Calculated properties

* orthorhombic Zn3ZrMg in Cmcm: r2SCAN reflectance at 450 nm 59 %, reflectance at 550 nm 57 %, reflectance at 633 nm 60 %, reflectance at 650 nm 60 %
* trigonal Ge6SiC in P3m1, biaxial ε∥ = -1.5%, (0001) plane: GFN1-xTB (tight binding) lowest optical-branch frequency at the BZ center (negative for an imaginary mode) 44.01 cm-1
* rhombohedral Ni9ZrMg2 in R-3m: r2SCAN bulk resistivity times mean free path along the axis where the product is largest 15.4 ×10⁻¹⁶ Ω m², charge-current spin polarization Pj 20 %
* Au (111) on top of Si (111): r2SCAN+rVV10 with HSE06 band edges (remark: this method failed a lab check: a barrier's change between two metals on one substrate) φBn 0.765 eV, φBp 0.351 eV; vs experimental value: Au on Si: Schottky barrier for electrons 0.79 eV ((111) face, n-type, I-V), Schottky barrier for holes 0.34 eV (p-type, measured by cooling to 210 K)